DFT results

MgTiRh₂ (No. 123) | r2SCAN | field gradient's asymmetry (Rh): 0.00
Sc₂Rh₄Pt₂B (No. 139) | r2SCAN | field gradient's asymmetry (B): 0.00 | quadrupole coupling size (B): 0.151 MHz | highest NQR line (B): 0.076 MHz
HfPdPt (I4mm) | r2SCAN | field gradient's asymmetry (Hf): 0.00 | field gradient Vzz (Pd): -9.24 ×10²¹ V/m² | field gradient's asymmetry (Pd): 0.00
PbZr₃O₄F₆ (No. 225) | r2SCAN | field gradient's asymmetry (O): 0.00 | quadrupole coupling size (O): 0.673 MHz | highest NQR line (O): 0.202 MHz | field gradient Vzz (F): 8.40 ×10²¹ V/m² | field gradient's asymmetry (F): 0.08
LaAu₂GeSi (No. 107) | r2SCAN | field gradient's asymmetry (La): 0.00 | field gradient Vzz (Ge): 3.32 ×10²¹ V/m² | field gradient's asymmetry (Ge): 0.00
Ni₂FeO₄ (No. 227) | r2SCAN+U | field gradient's asymmetry (O): 0.00 | quadrupole coupling size (O): 0.120 MHz | highest NQR line (O): 0.036 MHz
HfPt9Ga2 (P4/mmm) | r2SCAN | field gradient's asymmetry (Hf): 0.00 | field gradient Vzz (Ga): 0.15 ×10²¹ V/m² | field gradient's asymmetry (Ga): 0.00
Ba₄SrBi₃O₁₂ (No. 229) | r2SCAN | field gradient's asymmetry (Bi): 0.00 | quadrupole coupling size (Bi): 504 MHz | highest NQR line (Bi): 84.1 MHz
CuMgIn₂Te₄ (No. 121) | r2SCAN+rVV10 | field gradient's asymmetry (In): 0.00 | quadrupole coupling size (In): 27.3 MHz | highest NQR line (In): 4.55 MHz | field gradient Vzz (Te): 19.4 ×10²¹ V/m² | field gradient's asymmetry (Te): 0.84
NbPtAu (No. 63) | r2SCAN | field gradient's asymmetry (Nb): 0.77
Ag₂BeSnSe₄ (No. 121) | r2SCAN+rVV10 | field gradient's asymmetry (Se): 0.61
Nb₂RuAu (No. 123) | r2SCAN | field gradient's asymmetry (Ru): 0.00